GaO [Imm2, no. 44] / QSGW with the vertex / E$_{g}$ (QSGW with vertex corrections) 4.11 eV / minimum vertical gap E$_{g}$,dir at the vertex-corrected QSGW level 4.16 eV
Ge$_{2}$Si [Imma, no. 74] / QSGW with the vertex / E$_{g}$ (QSGW with vertex corrections) 1.12 eV / minimum vertical gap E$_{g}$,dir at the vertex-corrected QSGW level 1.14 eV